[r²SCAN] SrCaPb in P6_3/mmc (remark: only rough, in a semimetal): intermediate-to-maximum principal plasma frequency ratio = 0.80